Q: What does r²SCAN give for La₃SbO₃(10-2) in C2/m, No. 12 (top layer 2 O, then LaO, from the bulk band edges)?
A: The surface ionization energy is 3.00 eV.

Q: What does r²SCAN give for the (100) surface of Na2PtSe2 in Cmc21 (7.4 Å film)?
A: The surface ionization energy is 4.16 eV.